## Ca2ThS3 [P4/nmm, no. 129]
r2SCAN results
plasma energy (minimum over polarisation directions): 1.12 eV
solar absorptivity of a planar surface: 62 %
light transmittance τ_v of a layer of thickness 200 nm under daylight illumination: 2 %

## Co3Ru [Pm-3m]
PBE results
crystal density: 10.09 g/cc
mean NN distance: 2.528 Å
length of lattice vector a: 3.576 Å
mean interatomic distance between cobalt and its 12 nearest neighbouring atoms: 2.528 Å
mean interatomic distance between ruthenium and its 12 nearest neighbouring atoms: 2.528 Å

## rock-salt GeS [Fm-3m, no. 225]
PBE results
total magnetic moment per atom: 0.00 Bohr magnetons per atom

## AlGaP2 [P-4m2, no. 115]
r2SCAN results
remark: doubtful: it includes the strain energy of another functional's geometry
formation energy referenced to the F-43m phases of GaP and AlP: 2.493 meV per atom